Computed values

DFT-PBEsol predicts that orthorhombic MgPb3S4 (Amm2, #38) has a unit cell volume of 382.6 Å³ and a number of formula units Z of 2.
DFT-r2SCAN gives rhombohedral calcium titanium trioxide (R3c, #161) a unit cell volume (hexagonal axes) of 340.2 Å³ and a number of atoms in the cell of 30.